Computed values

According to r²SCAN, In5CuNiLa (Imm2) has a n(La 5d) per atom summed over filled states of 2.1, a barycentre of the filled part of the La 5d band referenced to the Fermi energy of -2.20 eV, a n(La 4f) per atom summed over filled states of 0.2, a barycentre of the filled part of the La 4f band referenced to the Fermi energy of -1.28 eV, a n(Ni 3d) per atom summed over filled states of 8.9 and a barycentre of the filled part of the Ni 3d band referenced to the Fermi energy of -1.82 eV. According to r2SCAN+rVV10, C12H20N2O5 (P-1) has a n(N 2p) per atom summed over filled states of 3.5 and a N 2p-band center vs. VBM (occupied states) of -5.91 eV. According to r²SCAN, La2Pt4AuSi3 (P-4m2) has a n(Au 5d) per atom summed over filled states of 9.6, a barycentre of the filled part of the Au 5d band referenced to the Fermi energy of -4.86 eV, a n(Si 3p) per atom summed over filled states of 2.8 and a barycentre of the filled part of the Si 3p band referenced to the Fermi energy of -3.87 eV. At the r²SCAN level, zinc succinate (C2) shows a n(Zn 3d) per atom summed over filled states of 9.9, a Zn 3d-band center vs. VBM (occupied states) of -3.76 eV, a n(H 1s) per atom summed over filled states of 0.7, a H 1s-band center vs. VBM (occupied states) of -4.25 eV, a n(C 2p) per atom summed over filled states of 2.5 and a C 2p-band center vs. VBM (occupied states) of -4.52 eV. According to r²SCAN, AgZr2HfN (P4/mmm) has a n(N 2p) per atom summed over filled states of 4.1 and a barycentre of the filled part of the N 2p band referenced to the Fermi energy of -5.31 eV. At the r²SCAN level, LaSbO (C2/m) shows a n(Sb 5p) per atom summed over filled states of 3.4, a barycentre of the filled part of the Sb 5p band referenced to the Fermi energy of -3.06 eV, a n(O 2p) per atom summed over filled states of 4.7 and a barycentre of the filled part of the O 2p band referenced to the Fermi energy of -4.98 eV. According to r²SCAN, Rb2Ga2O7B2 (P2_1/c) has a n(B 2p) per atom summed over filled states of 1.1, a B 2p-band center vs. VBM (occupied states) of -4.00 eV, a n(O 2p) per atom summed over filled states of 5.0 and an O 2p-band center vs. VBM (occupied states) of -2.25 eV. At the r2SCAN+rVV10 level, BaAu2GeSe3S (P1) shows a n(Ge 4p) per atom summed over filled states of 2.2, a n(Se 4p) per atom summed over filled states of 4.7, a Se 4p-band center vs. VBM (occupied states) of -3.36 eV, a n(S 3p) per atom summed over filled states of 4.8 and a S 3p-band center vs. VBM (occupied states) of -3.69 eV. According to r²SCAN, Zr5RuSb3 (P63/mcm) has a n(Sb 5p) per atom summed over filled states of 3.6 and a barycentre of the filled part of the Sb 5p band referenced to the Fermi energy of -3.78 eV. According to r²SCAN, MnCo6In5 (Cmmm) has a n(Mn 3d) per atom summed over filled states of 5.6, a barycentre of the filled part of the Mn 3d band referenced to the Fermi energy of -2.40 eV, a n(Co 3d) per atom summed over filled states of 7.9, a barycentre of the filled part of the Co 3d band referenced to the Fermi energy of -1.78 eV, a n(In 5s) per atom summed over filled states of 1.1 and a barycentre of the filled part of the In 5s band referenced to the Fermi energy of -6.62 eV. At the r2SCAN+U level, TlPuC2O6 (C2/c) shows a n(Tl 6s) per atom summed over filled states of 1.9, a Tl 6s-band center vs. VBM (occupied states) of -4.55 eV, a n(Tl 6p) per atom summed over filled states of 0.4, a Tl 6p-band center vs. VBM (occupied states) of -5.19 eV, a n(Pu 6d) per atom summed over filled states of 1.2 and a Pu 6d-band center vs. VBM (occupied states) of -6.36 eV. At the r²SCAN level, V2Nb2BaO11 (R-3m) shows a n(O 2p) per atom summed over filled states of 4.8 and an O 2p-band center vs. VBM (occupied states) of -2.17 eV. At the r2SCAN+rVV10 level, C24H28I2N4Pd (P-1) shows a n(C 2p) per atom summed over filled states of 2.8, a C 2p-band center vs. VBM (occupied states) of -5.17 eV, a n(I 5p) per atom summed over filled states of 5.4 and an I 5p-band center vs. VBM (occupied states) of -1.11 eV. At the r²SCAN level, CaLa2Pd4Ga2 (C2/m) shows a n(La 5d) per atom summed over filled states of 2.1, a barycentre of the filled part of the La 5d band referenced to the Fermi energy of -2.28 eV, a n(La 4f) per atom summed over filled states of 0.2, a barycentre of the filled part of the La 4f band referenced to the Fermi energy of -2.14 eV, a n(Pd 4d) per atom summed over filled states of 9.3 and a barycentre of the filled part of the Pd 4d band referenced to the Fermi energy of -3.35 eV. According to r²SCAN, Sn3Ta12Sb (Pmmm) has a n(Ta 5d) per atom summed over filled states of 4.1, a barycentre of the filled part of the Ta 5d band referenced to the Fermi energy of -1.91 eV, a n(Sn 5s) per atom summed over filled states of 1.2, a barycentre of the filled part of the Sn 5s band referenced to the Fermi energy of -8.62 eV, a n(Sn 5p) per atom summed over filled states of 3.0 and a barycentre of the filled part of the Sn 5p band referenced to the Fermi energy of -3.56 eV. According to r²SCAN, Ga2RhSr (Cmcm) has a n(Rh 4d) per atom summed over filled states of 8.5, a barycentre of the filled part of the Rh 4d band referenced to the Fermi energy of -2.44 eV, a n(Ga 4s) per atom summed over filled states of 1.2, a barycentre of the filled part of the Ga 4s band referenced to the Fermi energy of -6.46 eV, a n(Ga 4p) per atom summed over filled states of 2.3 and a barycentre of the filled part of the Ga 4p band referenced to the Fermi energy of -2.70 eV.